Calculated properties

Formula, Symmetry, Case, Theory, Remark, Result
rhombohedral BaSn2I6, R-3m, -, r2SCAN+rVV10, -, electron effective mass for density of states calculations 0.58 m_0; effective density of states for electrons at T = 300 K 1.1e+19 cm^-3; energy difference between the first and second conduction bands 0.08 eV; m_h 1.6 m_0; hole density-of-states effective mass 2.7 m_0; effective density of states at the valence band edge at 300 K 1.1e+20 cm^-3
monoclinic Na2CdSiS3Te, Cm, -, PBEsol, -, formation energy per atom -0.77 eV atom⁻¹
tetragonal Li2UF8, I4/mmm, -, r2SCAN, -, formation energy per atom -3.31 eV atom⁻¹
orthorhombic SrCaGaGe, Amm2, -, r2SCAN, -, worst-axis ρ_0λ 206 ×10⁻¹⁶ Ω m²
tetragonal Ac2ReO5, I4/m, -, r2SCAN shifted to the HSE06 gap, -, ordinary index n_o at 589 nm (E ⊥ c) 2.31; index of refraction along c at a wavelength of 589 nm 2.47
orthorhombic CaP4O11, Cmce, "Mg atom occupying a Ca lattice site, in the growth environment that most promotes this defect", r2SCAN with HSE06 band edges, -, formation energy E_f of the defect with charge 0 for a Fermi level at the top of the valence band 0.29 eV
NiAs-type IrSn, P63/mmc, -, r2SCAN, without LO-TO splitting, highest phonon wavenumber at q = 0 (without LO–TO splitting) 171 1/cm
triclinic RhIrBi6, P-1, -, r2SCAN+rVV10, -, imaginary part of the dielectric constant due to interband transitions at 0.5 eV 61; imaginary part of the dielectric constant due to interband transitions at 0.75 eV 47; imaginary part of the dielectric constant due to interband transitions at 1 eV 46; imaginary part of the dielectric constant due to interband transitions at 1.25 eV 40; imaginary part of the dielectric constant due to interband transitions at 1.5 eV 36; imaginary part of the dielectric constant due to interband transitions at 2 eV 31
monoclinic CdZn2S3, Cc, "N atom occupying a S lattice site, position 4a, x/a = 0.11, y/b = 0.42, z/c = 0.37", r2SCAN with HSE06 band edges, further charges may be stable, number of unpaired electrons in the +2 charge state 1; number of unpaired electrons in the 0 charge state 1; number of unpaired electrons in the -1 charge state 0.00
rhombohedral Ca3Ta3MoN8, R-3m, -, r2SCAN, -, "unscreened plasma frequency 1.97 eV; √⟨v_F²⟩ 2.84 ×10⁵ m/s; ρ_0 × λ 39.4 ×10⁻¹⁶ Ω m²; lowest Drude plasma frequency 1.56 eV; ω_p,max 2.15 eV; product of resistivity and electron mean free path along the most favourable axis 33.0 ×10⁻¹⁶ Ω m²"
BaCdOS, P63mc, -, r2SCAN, -, distance to the convex hull 0.0 meV atom⁻¹; E_coh 4.12 eV atom⁻¹; mass per unit volume 5.17 g cm⁻³
tetragonal Cs2PbCdO4, I-4, -, r2SCAN, -, energy separation between the two highest valence bands 0.26 eV
orthorhombic IrSbS, Pbca, "O atom occupying a S lattice site, in the growth environment that most promotes this defect", r2SCAN with HSE06 band edges, further charges may be stable, defect formation energy E^f for a mid-gap Fermi level 1.13 eV
Ba2SrPd4Sn3, P-4m2, -, r2SCAN, -, mean Bader atomic volume of barium 27.6 Å³; mean Bader atomic volume of strontium 18.9 Å³; mean Bader atomic volume of palladium 26.2 Å³; mean Bader atomic volume of tin 26.9 Å³
monoclinic Cs2CdO2, C2/m, -, r2SCAN+rVV10, -, effective electron mass at 21° to the ab-plane normal 0.29 m_0; effective mass of electrons in the [10−1] direction 0.68 m_0; m_e* along b 0.90 m_0
tetragonal SrAu2S4, I41/a, -, r2SCAN, -, magnitude of e²qQ/h at the S site 29.5 MHz; highest S NQR frequency 16.0 MHz